{"compound": "O5SbTa", "space_group": "#107", "method": "DFT (PBE)", "unit-cell volume (14 atoms) [Å³]": 267.4}
{"compound": "Cd2Hg3Te5", "space_group": "#160", "method": "r²SCAN+rVV10", "conventional cell volume (hexagonal axes) [Å³]": 1041, "number of atoms in the cell": 30}
{"compound": "CsSiTe2", "space_group": "#1", "method": "r2SCAN meta-GGA", "volume of the conventional unit cell [Å³]": 798.2, "number of atoms in the cell": 16}
{"compound": "BaIn2O4", "space_group": "#227", "method": "r²SCAN+rVV10", "unit cell volume (56 atoms) [Å³]": 891.0}
{"compound": "MoTa2Ti", "space_group": "#71", "method": "DFT (PBEsol)", "unit cell volume [Å³]": 133.6, "number of formula units Z": 2}
{"compound": "GeTe (germanium telluride)", "space_group": "#194", "method": "PET-OMAD-S (machine-learned potential)", "cell volume V (4 atoms) [Å³]": 104.6, "volume per atom [Å³]": 26.16}
{"compound": "La2MoO6", "space_group": "I41/acd", "method": "r2SCAN meta-GGA", "unit cell volume [Å³]": 1080, "number of formula units Z": 8}
{"compound": "BrCd2Cl5Cs2", "space_group": "#8", "method": "r2SCAN meta-GGA", "unit cell volume [Å³]": 602.3, "number of formula units Z": 2}
{"compound": "H6LiMnSr2", "space_group": "#225", "method": "r2SCAN meta-GGA", "conventional cell volume [Å³]": 418.0, "number of atoms in the cell": 40, "volume per atom [Å³]": 10.45}
{"compound": "AgAu3", "space_group": "P-3m1", "method": "r2SCAN meta-GGA", "conventional cell volume (4 atoms) [Å³]": 69.86}
{"compound": "D022 vanadium trialuminide", "space_group": "#139", "method": "CHGNet 0.3.0 (machine-learned potential)", "unit-cell volume [Å³]": 118.3, "number of atoms in the cell": 8}
{"compound": "C7Si5", "space_group": "#5", "method": "r2SCAN meta-GGA", "cell volume [Å³]": 234.5, "number of atoms in the cell": 24}
{"compound": "Cu2PtRhTe8", "space_group": "#12", "method": "WC", "conventional cell volume [Å³]": 579.7, "number of formula units Z": 2}
{"compound": "CuHfNb", "space_group": "#129", "method": "r2SCAN meta-GGA", "unit cell volume [Å³]": 102.5, "number of formula units Z": 2}
{"compound": "Ti5W4", "space_group": "#164", "method": "HISS", "unit cell volume [Å³]": 145.8, "number of formula units Z": 1}
{"compound": "Al4BPt15", "space_group": "#99", "method": "r2SCAN meta-GGA", "volume of the unit cell (Z = 1) [Å³]": 304.6, "volume per atom [Å³]": 15.23}
{"compound": "BiLiO4Zn", "space_group": "#74", "method": "r2SCAN meta-GGA", "unit cell volume [Å³]": 344.1, "number of atoms in the cell": 28}
{"compound": "CeNPb", "space_group": "#129", "method": "r2SCAN meta-GGA", "volume of the unit cell (6 atoms) [Å³]": 135.8, "volume per atom [Å³]": 22.63}
{"compound": "CuCl2 (copper(II) chloride)", "space_group": "#225", "method": "PBE+D3(BJ)", "unit cell volume (Z = 4) [Å³]": 224.9}
{"compound": "ZrV2WC2", "space_group": "Pmma", "method": "DFT (PBEsol)", "volume of the conventional unit cell (Z = 2) [Å³]": 145.0}
{"compound": "VZnAl2", "space_group": "I-4m2", "method": "optPBE-vdW", "unit cell volume [Å³]": 117.3, "number of formula units Z": 2}
{"compound": "CF3Na2O3Y", "space_group": "#61", "method": "r²SCAN+rVV10", "unit cell volume (Z = 8) [Å³]": 944.0, "volume per atom [Å³]": 11.80}
{"compound": "K2N2Si", "space_group": "#139", "method": "DFT (PBEsol)", "volume of the conventional unit cell [Å³]": 211.5, "number of atoms in the cell": 10}
{"compound": "F3H5Lu8O8", "space_group": "#160", "method": "HSE06 hybrid DFT", "unit-cell volume (hexagonal axes) [Å³]": 875.1, "number of formula units Z": 3}
{"compound": "Br2CsF", "space_group": "#99", "method": "r²SCAN+rVV10", "unit cell volume (Z = 1) [Å³]": 128.6}
{"compound": "Pt5Ni", "space_group": "Amm2", "method": "optPBE-vdW", "volume of the unit cell [Å³]": 183.7, "number of atoms in the cell": 12}
{"compound": "Ir5PSc", "space_group": "#123", "method": "r2SCAN meta-GGA", "unit cell volume [Å³]": 103.5, "number of formula units Z": 1}
{"compound": "SbF3 (antimony trifluoride)", "space_group": "#62", "method": "DFT (PBEsol)", "volume of the unit cell (16 atoms) [Å³]": 243.9, "volume per atom [Å³]": 15.25}
{"compound": "IrLa6P2S3", "space_group": "#12", "method": "r²SCAN+rVV10", "unit-cell volume (24 atoms) [Å³]": 633.4}
{"compound": "AlGa4In3N8", "space_group": "#6", "method": "DFT-LDA", "volume of the conventional unit cell [Å³]": 200.5, "number of atoms in the cell": 16, "volume per atom [Å³]": 12.53}
{"compound": "B6Er2Rh9", "space_group": "#191", "method": "r2SCAN meta-GGA", "unit-cell volume (Z = 1) [Å³]": 227.1, "volume per atom [Å³]": 13.36}
{"compound": "CrB-type vanadium monoboride", "method": "r2SCAN meta-GGA", "volume of the unit cell (Z = 4) [Å³]": 71.76}